* Ru₂Ni (C2/c, #15): hybrid DFT (HSE06) calculated E_g 0.0 eV
* Ba₃Nd₄O₉ (Cc, #9): DFT (r2SCAN) (remark: 4f levels left out) calculated E_g 4.0 eV
* Be3HgZn3S7 (R3m): DFT (r2SCAN) calculated E_g 1.7 eV
* Sc₄Ga₂Ge₃O₁₅ (Cc, #9): hybrid DFT (HSE06) calculated E_g 5.5 eV
* rock-salt YbS (Fm-3m): PBE0 calculated E_g 1.7 eV [observed: band gap = 1.0 eV (approximate)]
* ordered In₀.₆Ga₀.₄As (R3m, #160): B1WC calculated E_g 0.4 eV
* ScBiSe (P4/nmm, #129): TM calculated E_g 0.0 eV
* Dy(IO3)3 (P21/c): DFT (r2SCAN) (remark: 4f levels left out) calculated E_g 4.0 eV
* ScZnSn (Pnma, #62): hybrid DFT (HSE06) calculated E_g 0.0 eV
* U₂NpO₆ (P-3m1, #164): hybrid DFT (HSE06) calculated E_g 1.7 eV
* Pd2Cu3In3 (P-62m), on the lattice of Pd2Au3In3: SOGGA11 calculated E_g 0.0 eV
* KCoCdH₆ (P312, #149): hybrid DFT (HSE06) calculated E_g 3.4 eV
* Bi₄SiSe₇ (P-3m1, #164): hybrid DFT (HSE06) calculated E_g 0.8 eV
* SnPbAuI7 (P1): DFT (PBEsol) calculated E_g 0.7 eV
* CdPtNiZn (I-4m2): HSE12 calculated E_g 0.0 eV
* C₁₉H₁₅N₃O₃ (P-1, #2): hybrid DFT (HSE06) calculated E_g 3.2 eV